DFT results

1. tetragonal TlBiPa2O8 in I-4, no. 82: DFT-r2SCAN energy above hull 25 meV/atom, cohesive energy 6.00 eV/atom, density 10.22 g/cm³, formation energy with spin-orbit coupling -2.644 eV/atom